First-principles data

triclinic Ru4Rh7Pt (space group P-1, No. 2), recoil-free γ-ray resonance absorption by ruthenium-99 by r²SCAN → average isomer shift relative to Ru metal -0.06 mm/s
tetragonal YZr4Ru5 (space group P4/mmm, No. 123), recoil-free γ-ray resonance absorption by ruthenium-99 by r²SCAN → average isomer shift relative to Ru metal -0.07 mm/s